[HSE06] W3O8 in P2/c: calculated min. direct gap = 1.20 eV
[r²SCAN] Ni4Zn in I4/m: 3d-projected electron count per Ni site in the occupied bands = 8.9, occupied Ni 3d band center relative to the Fermi level = -2.10 eV, 3d-projected electron count per Zn site in the occupied bands = 10, occupied Zn 3d band center relative to the Fermi level = -7.43 eV
[r²SCAN] Mn4FeSi3 in P-31m: net magnetic moment μ = 1.70 μB/atom
[r²SCAN] SrPtIn2 in Cmcm, neutral strontium vacancy, Sr-rich: formation energy E_f = 2.59 eV
[r²SCAN+rVV10] CaSbS2F in P4/nmm: formation energy relative to the convex hull = 4 meV/atom, cohesive energy = 4.35 eV atom⁻¹, mass density = 4.03 g/cm^3, energy of formation including the spin-orbit interaction = -1.936 eV atom⁻¹
[r²SCAN] Ti2Rh5Au in Pbam: Re(ε) at 633 nm = 3.6, imaginary permittivity ε″ at 633 nm = 43
[r²SCAN+rVV10] C26H16F8P2 in P-1: 2p-projected electron count per F site in the occupied bands = 5.3, DOS-weighted average of E − E_VBM over occupied F 2p states = -6.49 eV
[r²SCAN+rVV10] amorphous 69.2Al2O3–17.8La2O3–13.1SiO2 (mol%) (remark: a learned potential made the glass): ρ = 3.883 g/cm^3, Young's modulus = 121.149 GPa, average cation coordination number = 4.929, average bond length = 1.994 Å, energy of formation from the elements = -3.325 eV atom⁻¹
[SOGGA] Bi2Te in P-3m1, Mn substituting for Bi (site 2 of 3), 1 in 24 (remark: doubtful: the moment doesn't fit the electron count, so bands are partly filled on this k-mesh): total spin moment m_s of the cell = 4.665 μ_B, maximum spin magnetic moment on a single atom = 4.201 μ_B
[PBEsol] SrCaAg2Ni2Si4 in C222: min. optical phonon freq. at Γ (imag. as negative) = 73.65 cm⁻¹
[r²SCAN] ScZrGa4 in Imm2: shear modulus of elasticity = 66.1 GPa, Young's modulus = 164 GPa, Poisson's ratio (μ) = 0.24, mass density = 6.56 g/cm^3, bulk modulus under hydrostatic loading = 104 GPa, universal anisotropy index A^U = 0.20
[r²SCAN] Sr3Mg4Au4 in Immm: calculated E_g = 0.00 eV
[r²SCAN] HfNb3Al2C2 in P3m1: lightness in the CIE L*a*b* color space = 73, a* (CIELAB colour) = 2, colour coordinate b* = -1, CIELAB chroma = 3
[r²SCAN] Y6Ge5Te in Cmcm: net magnetic moment μ = 0.00 μB/atom
[HSE06 + spin-orbit coupling] Mg3Al2N4 in C2/c, n-type carriers: Seebeck coefficient at 300 K and a carrier concentration of 1e+18 cm⁻³ = -336 μV K⁻¹, Seebeck coefficient at 300 K and a carrier concentration of 1e+19 cm⁻³ = -153 μV K⁻¹, Seebeck coefficient at 300 K and a carrier concentration of 1e+20 cm⁻³ = -42 μV K⁻¹
[r²SCAN] NaPmCr2O8 in I-4m2: mean atomic volume = 13.8 Å³ per atom
[PET-OMAD-S (machine-learned potential)] V2CrRuN4 in P3m1, -2.4% uniaxial strain along [1-100]: mean atomic volume = 8.4 Å³ per atom
[r²SCAN] MgMn2NAs in Cmcm (remark: doubtful: a missing or small moment may come from starting with too little spin, or none): min. optical phonon freq. at Γ (imag. as negative) = 137.8 cm⁻¹
[PET-OMat-S (machine-learned potential)] NiIrCu6 in P4/mmm: min. optical phonon freq. at Γ (imag. as negative) = 95.73 cm⁻¹
[HSE06 + spin-orbit coupling] CuInTe2 in I-42d: S_undoped(600 K) = -421 μV K⁻¹, S_undoped(900 K) = -261 μV K⁻¹
[HSE06] zinc blende indium monophosphide in F-43m, oxygen on the phosphorus site complexed with a phosphorus vacancy (remark: the host may rearrange around O_P–v_P(+2); the host may rearrange around O_P–v_P(0)): (2+/0) defect level above the top of the valence band = 0.73 eV, (2+/0) defect level below the bottom of the conduction band = 0.62 eV
[r²SCAN+U+rVV10] Ni2Fe10O15(SeO3)2 in R-3c: mass density = 5.32 g/cm^3, energy above the convex hull of competing phases = 83 meV/atom
[r²SCAN] Ag4SnSb in P4/mmm, +1% biaxial strain in the (110) plane: min. optical phonon freq. at Γ (imag. as negative) = 37.03 cm⁻¹
[HSE06] Cs2TcBr4I2 in I4/mmm, (100) slab, 3.9 Å film: vacuum work function = 5.70 eV
[r²SCAN+rVV10] ordered SrTe0.8Se0.2 in I4/mmm, at 300 K: cubic-to-harmonic force ratio in percent at classical thermal displacements = 18, four-phonon percentage of the total scattering rate of heat-carrying phonons = 17, percentage contribution of tunneling to thermal conductivity = 4
[HSE06] SrSiSO6 in P312: calculated E_g = 6.31 eV
[HSE06] NiZn6 in Cmcm: density of states N(E) averaged over approximately E_F ± 0.4 eV = 0.214 states/eV per atom
[HSE06 + spin-orbit coupling] Cu2HgSiTeS3 in Cm, n-type carriers: peak relaxation-time-normalized power factor at 300 K with S at least 100 μV K⁻¹ in absolute value = 3.4 ×10¹⁰ W/(m K² s), peak relaxation-time-normalized power factor at 900 K with S at least 100 μV K⁻¹ in absolute value = 22 ×10¹⁰ W/(m K² s)
[r²SCAN] Y2RuAg2 in I4/mmm: electric field gradient (EFG) V_zz at yttrium nuclei = 2.14 ×10²¹ V/m², (V_xx − V_yy)/V_zz at the Y site = 0.00, electric field gradient (EFG) V_zz at ruthenium nuclei = 1.57 ×10²¹ V/m², (V_xx − V_yy)/V_zz at the Ru site = 0.00, absolute value of the nuclear quadrupole coupling constant of ruthenium = 17.5 MHz, highest pure quadrupole resonance frequency of ruthenium = 5.25 MHz
[PBEsol] Mg2Cd3S3Te2 in R3m: G_VRH = 15.27 GPa, VRH-averaged elastic modulus E = 41.48 GPa, C11 = 74.72 GPa, C12 = 37.34 GPa, C13 = 33.70 GPa
[r²SCAN] Sc3Zn2Si3 in Cmcm: minimum Si–Si interatomic distance = 2.41 Å, nearest-neighbour Zn–Si distance = 2.43 Å, nearest-neighbour Sc–Si distance = 2.77 Å
[HSE03+SOC] HfTa2Nb3C6 in P4mm: density of states N(E) averaged over approximately E_F ± 0.4 eV = 0.292 states/eV per atom